Ca-Mg-Ga compound Ca6MgGa (space group #12), Zn substituting for Ga, 1 in 4 | PBEsol+D3(BJ) | electronic DOS in a window of about ±0.4 eV centered on the Fermi energy 0.918 states/eV per atom
TiP2Se6 (space group R3) | r2SCAN+rVV10 and r2SCAN | strongest IR peak position 246 1/cm | integrated IR intensity (strongest peak) 1470 km/mol | total integrated IR intensity 3139 km/mol | highest polar longitudinal optical phonon frequency 514 1/cm
CsGdNiS3 (space group P21/m) | r2SCAN+rVV10 | enthalpy of formation -1.5 eV per atom
Mo-Ni-Pt compound MoNi6Pt (space group #69) | r2SCAN | closest Ni–Ni contact distance 2.44 Å | NN Mo–Ni separation 2.51 Å | NN Ni–Pt separation 2.56 Å
Hf-Ti-Mo-Ni compound HfTiMoNi (space group #99), neutral Ni vacancy, 32-atom cell, from the pure elements | PBEsol | defect formation energy 2.0 eV
VS2 (space group R-3m) | r2SCAN+rVV10 | mass per unit volume 3.52 g/cm3
Cmcm Pd3Te2(010) on P4/nmm CaHBr(001) | r2SCAN+rVV10 | d_min (film–substrate) 3.19 Å | dipole potential step across the interface 0.51 eV
cristobalite-type BPO4, Al substituting for B | r2SCAN with HSE06 band edges | 0–0 transition energy for hole capture starting from charge state -2 7.70 eV | lattice relaxation energy for hole capture by the -2 charge state 1.94 eV | mean phonon energy of the q → q + 1 hole-capture transition with q = -2 94 meV | lower-bound estimate of the Huang–Rhys parameter S for hole trapping in charge state -2 20.7 | emission peak energy for radiative hole capture in charge state -2 5.76 eV
Ba-Au compound BaAu3 (space group #166) | r2SCAN | enthalpy of formation -0.6 eV per atom
Ti-Mo-Al compound Ti4Mo2Al3 (space group #12) | r2SCAN | elastic modulus c44 90.4 GPa | elastic modulus c55 69.0 GPa | elastic modulus c66 73.8 GPa | elastic modulus c15 -20.4 GPa | elastic modulus c25 3.3 GPa | elastic modulus c35 21.8 GPa
potassium neptunium chloride K3NpCl7 (space group #8) | r2SCAN+rVV10 shifted to the HSE06 gap | threshold energy for direct absorption of 1 per micrometer 3.23 eV | theoretical absorption onset relative to the band gap 0.01 eV | threshold energy for direct absorption of 10 per micrometer 4.11 eV | 589 nm absorption coefficient due to k-conserving transitions 0.00 per μm | ideal solar cell efficiency for a 0.5 μm thick absorber with direct absorption only 1.6 %
Pb3STeSe (space group #12), +1.2% biaxial strain in the (100) plane | r2SCANh | theoretical VBM–CBM gap 1.0 eV
Y4AsP2Se (space group #10), -0.75% biaxial strain in the (001) plane | HSE06 | electronic DOS in a window of about ±0.2 eV centered on the Fermi energy 0.195 states/eV per atom | E_strained − E_unstrained 1.407 meV atom⁻¹ | mean biaxial stress (tension positive) -1.275 GPa
Ca2CrTiO6 (space group P21/c) | r2SCAN+U | avg. spin mag. moment per Cr (own + induced) 2 μB
ZnAl2Te3Se (space group #1), electrons as charge carriers | HSE06 with spin–orbit coupling | 300 K Seebeck coefficient when doped to 1e+18 carriers per cubic centimeter -327 uV/K | 300 K Seebeck coefficient when doped to 1e+19 carriers per cubic centimeter -158 uV/K | 300 K Seebeck coefficient when doped to 1e+20 carriers per cubic centimeter -66 uV/K | 300 K Seebeck coefficient when doped to 1e+21 carriers per cubic centimeter -39 uV/K
calcium nickel iridium phosphide Ca2Ni3IrP4 (space group #115) | r2SCAN | net magnetic moment μ 0.0 μB per atom